Computed values

| crystal | symmetry | theory | width of the hyperbolic frequency range [eV] | average interband ε₂ between 800 and 2500 nm |
|---|---|---|---|---|
| Sc3Zr2NbN6 | C2/m | r2SCAN | 0.00 | 29 |
| Zr5TiPd4 | P4/mmm | r2SCAN | 0.00 | 54 |